{"formula": "tetragonal SnHgTl2Se4", "sg": "I-42m, No. 121", "xc": "HSE06 with spin-orbit coupling where it matters, at 300 K", "conduction-band DOS effective mass from HSE06 [m₀]": 0.58}